Computed values

r²SCAN+rVV10 run on Ca₄BiAsI₂ (P2/m) finished: nearest-neighbour bond length d(Ca–As) = 2.92 angstrom, nearest-neighbour bond length d(Ca–Bi) = 3.07 angstrom, nearest-neighbour bond length d(Ca–I) = 3.36 angstrom
r²SCAN shifted to the HSE06 gap run on Rb₃CoRh₂S₆ (C2/m) finished: refractive index extrapolated to infinite wavelength = 2.80, ion-clamped dielectric constant = 7.83, real part of the complex refractive index at 589 nm = 3.21, optical anisotropy Δn in the long-wavelength limit = 0.535, birefringence Δn at 589 nm = 0.791, direct absorption onset at α = 1 μm⁻¹ = 2.44 eV
DFT-HSE06 run on Cs₂Po₂Se₃ (C2/m) finished: calculated electronic band gap = 0.0 eV
DFT-r2SCAN run on Ba₃Zn₃Al (Cmcm) finished: bare Drude plasma energy = 1.93 eV, minimum unscreened plasma energy over polarizations = 1.23 eV, energy of the lowest-lying plasmon = 9.43 eV, plasmonic quality factor −ε1/ε2 at 633 nm = 0.51, αs (opaque sample) = 40 %, VLT (10 nm film) = 35 %